{"formula": "Li2TaNbO4", "sg": "#187", "xc": "r2SCAN", "mean phonon frequency (Li) [cm-1]": 338, "mean phonon frequency (Ta) [cm-1]": 209, "mean phonon frequency (Nb) [cm-1]": 293, "mean phonon frequency (O) [cm-1]": 473}
{"formula": "La2MnTiS6", "sg": "#14", "xc": "r2SCAN", "mean phonon frequency (La) [cm-1]": 99, "mean phonon frequency (Mn) [cm-1]": 138, "mean phonon frequency (Ti) [cm-1]": 189, "mean phonon frequency (S) [cm-1]": 222}